We ran DFT (r2SCAN) on Pb2Hg2S3Te [Pmmm] and found that its cell volume V is 205.8 Å³ and its number of formula units Z is 1.